{"compound": "Pt2S2Se4Ti", "space_group": "P3m1", "system": "external pressure of 0.5 GPa", "method": "r²SCAN+rVV10", "electronic density of states near the Fermi level (within about 0.2 eV) [states/eV per atom]": 0.219, "Voigt–Reuss–Hill shear modulus [GPa]": 29.58, "VRH Young's modulus [GPa]": 73.63, "elastic modulus C11 [GPa]": 160.5, "elastic modulus C12 [GPa]": 51.22, "elastic modulus C13 [GPa]": 26.47}
{"compound": "Mo3Ag4Cu intermetallic", "space_group": "P2/m", "method": "rSCAN", "electronic density of states near the Fermi level (within about 0.2 eV) [states/eV per atom]": 0.760}
{"compound": "Zr3SiSe", "space_group": "Cmcm", "system": "+2.4% biaxial strain in the (001) plane, other dimensions held", "method": "r2SCAN", "electronic density of states near the Fermi level (within about 0.2 eV) [states/eV per atom]": 0.529, "strain energy E_s [meV per atom]": 17.00, "average of the two in-plane principal stresses (tension taken as positive) [GPa]": 5.115}
{"compound": "InSb2Te4", "system": "sheet, two layers, parallel, Te over Sb", "method": "LDA", "remark": "doubtful", "electronic density of states near the Fermi level (within about 0.2 eV) [states/eV per atom]": 0.489}
{"compound": "ScPt2Zn intermetallic", "space_group": "I4/mmm", "system": "[100] axis strained by -2.25%, remaining dimensions unchanged", "method": "HSE06", "electronic density of states near the Fermi level (within about 0.2 eV) [states/eV per atom]": 0.237, "Fermi velocity averaged over the Fermi surface [10⁵ m/s]": 9.051, "strain energy E_s [meV per atom]": 6.140, "uniaxial stress σ (positive in tension) [GPa]": -5.701}
{"compound": "NaRbKAs (sodium rubidium potassium arsenide)", "space_group": "F-43m", "method": "WC", "electronic density of states near the Fermi level (within about 0.2 eV) [states/eV per atom]": 0.970, "Fermi velocity averaged over the Fermi surface [10⁵ m/s]": 0.748}
{"compound": "Ag3BiTe4 (silver bismuth telluride)", "space_group": "I4/mmm", "system": "same cell size and shape as In3BiTe4", "method": "r²SCAN+SOC", "remark": "doubtful", "electronic density of states near the Fermi level (within about 0.2 eV) [states/eV per atom]": 0.684}
{"compound": "Ba2Ir2BGe2", "space_group": "C2/m", "system": "(010) surface, 4.3 Å film", "method": "r2SCAN", "remark": "doubtful", "electronic density of states near the Fermi level (within about 0.2 eV) [states/eV per atom]": 0.301}